{"compound": "HfTaMo2", "space_group": "P4/mmm", "method": "PET-OMAD-S (machine-learned potential)", "unit cell volume (4 atoms) [Å³]": 68.03, "volume per atom [Å³]": 17.01}
{"compound": "Ti4CoGa3", "space_group": "Pmm2", "method": "PBEsol", "unit cell volume (8 atoms) [Å³]": 119.6}
{"compound": "CrNiSe2", "space_group": "P-31m", "method": "PET-OMat-S (machine-learned potential)", "remark": "not the ground state", "unit cell volume [Å³]": 203.2, "number of atoms in the cell": 12}
{"compound": "Ti4PdAu", "space_group": "P4/mmm", "method": "HSE06", "unit cell volume (6 atoms) [Å³]": 98.43}